When Cs2K2OsO4 (C2/m) is calculated with HSE06, the lattice constant a is 9.488 Å, the lattice constant b is 6.460 Å, the lattice constant c is 6.798 Å, the density is 4.920 g/cm³, the mean distance to the nearest neighbour is 2.318 Å and the β of the conventional cell is 104.3 °.
When tetragonal Hf5As4 (I4/m) is calculated with PET-OMAD-S (machine-learned potential) (remark: without LO-TO splitting), the top optical phonon is 228 cm-1.